Within r2SCAN+rVV10, BiRbCl14 (P1, no. 1) is found to have a theoretical band gap of 2.7 eV.
Zn2Ag2ZrSr (P-3m1, no. 164) was studied in GAM, where its formation energy equals 0.1 eV per atom.